Calculated properties

## zinc blende gallium arsenide
G0W0@r2SCAN, with spin-orbit coupling where it matters, at 300 K results
hole DOS effective mass (G0W0): 0.62 m₀